DFT results

At the MS-PBEl level, BeGePAs in Cc, no. 9 shows a conventional cell volume (16 atoms) of 300.2 Å³ and a volume per atom of 18.77 Å³.

At the r2SCAN+rVV10 level, ZnNiRhHf in I-4m2, no. 119 shows a conventional cell volume of 114.0 Å³ and a number of atoms in the cell of 8.

At the PET-MAD-S 1.6 (machine-learned potential) level, 2H-AlCuO2 in P63/mmc, no. 194 shows a conventional cell volume (Z = 2) of 79.40 Å³ and a volume per atom of 9.925 Å³.

At the DFT-LDA level, cubic HfPbO3 shows a conventional cell volume of 67.84 Å³ and a number of atoms in the cell of 5.